Computed values

crystal & space group & method & remark & result \\
\hline
CaMn7O12 & Im-3 & r2SCAN & not the ground state & unit cell volume 399.5 Å³; number of atoms in the cell 40 \\
O4SiZn2 & Pbca & r2SCANh & - & volume of the conventional unit cell 641.2 Å³; number of formula units Z 8; volume per atom 11.45 Å³ \\
Ir2Ti & Cmmm & PET-OMAD-S (machine-learned potential) & - & unit cell volume 171.3 Å³; number of atoms in the cell 12; volume per atom 14.28 Å³ \\
rock-salt ScSe & Fm-3m & PBE & - & unit cell volume 164.7 Å³; number of atoms in the cell 8; volume per atom 20.59 Å³ \\
IrSe2 & Pnnm & r2SCAN+rVV10 & - & volume of the conventional unit cell (Z = 2) 116.1 Å³; volume per atom 19.35 Å³ \\
InVO2(SeO3)2 & Pm & r2SCAN & - & volume of the unit cell (Z = 2) 337.4 Å³ \\
TiCo6Si3Ge3 & P3m1 & PBEsol & - & volume of the conventional unit cell 155.0 Å³; number of atoms in the cell 13 \\
BAl3N4 & P-43m & PBE & - & unit cell volume 75.06 Å³; number of formula units Z 1 \\